Computed values

[r²SCAN] Ir5W (space group Cmmm): calculated bandgap energy = 0.0 eV